At the r²SCAN+U level, hexagonal Cs3VF8 (P63mc) shows a maximum thickness-extensional electromechanical coupling k_t² of 2.3 %, a piezoelectric charge coefficient d33 along the direction of its maximum of 10.1 pC/N, a largest e33 over all crystal orientations of 0.25 C/m2, a maximum e31,f of 0.19 C/m2, a maximum piezoelectric voltage constant g33 of 146.7 mV m/N and a largest ratio of the squared effective piezoelectric coefficient e31,f to the absolute permittivity of 0.5 GPa.